Calculated properties

Sc3ZrO (space group Cm), compare: mixture by DFT-LDA → volume in LDA 17.79 Å³ per atom, formation energy in LDA -1.336 eV per atom, largest moment on an atom in LDA 0.00 μB
ZrCo2Si2 (space group I4/mmm), compare: elements by DFT-LDA → volume in LDA 12.84 Å³ per atom, formation energy in LDA -0.923 eV per atom